According to HSE06, triclinic SnIn5Sb3Te (P1) (temperature: 300) has a four-phonon scattering fraction for heat-carrying phonons at 300 K (BTE, HSE06) of 15.1 % and a thermal-conductivity-weighted median phonon mean free path at 300 K from HSE06 BTE calculations of 148.5 nm.